Compound, Space group, Theory, Result
NiAlP (nickel aluminum phosphide), "F-43m, no. 216", SG4, volume of the conventional unit cell 159.2 Å³; number of atoms in the cell 12
AgIn₂AlSb₂Te₂, "P-4m2, no. 115", r²SCAN+rVV10, unit cell volume (8 atoms) 261.0 Å³
HfTiGe₂ (hafnium titanium germanide), "Pmmn, no. 59", GGA-PBEsol, volume of the unit cell 135.3 Å³; number of formula units Z 2
LaNiF₇ (lanthanum nickel fluoride), "P2₁, no. 4", r²SCAN, unit cell volume (18 atoms) 253.8 Å³
MgTiIrIn intermetallic, "F-43m, no. 216", r²SCAN, unit cell volume (Z = 4) 265.0 Å³
ZnSnSbAs, R3m, r²SCAN+rVV10, volume of the conventional unit cell (hexagonal axes) 334.3 Å³; number of formula units Z 3
KBiZn₂Cl₈ (potassium bismuth zinc chloride), "R-3, no. 148", r²SCAN+rVV10, "unit cell volume (hexagonal axes, Z = 3) 947.9 Å³"
AlSbO₄, "Cmmm, no. 65", optB86b-vdW, unit cell volume (12 atoms) 125.0 Å³